Computed values

crystal & symmetry & theory & remark & result \\
\hline
P63/mmc Zr(10-10) on P63/mmc YSF(0001) & - & r²SCAN+rVV10 with HSE06 band edges & this method failed a lab check: a barrier's change between two metals on one substrate & φ_Bn 0.50 eV; φ_Bp 3.04 eV \\
fluorite-type platinum dialuminide(331) surface & Fm3̄m, no. 225 & r²SCAN & - & electron work function 4.5 eV \\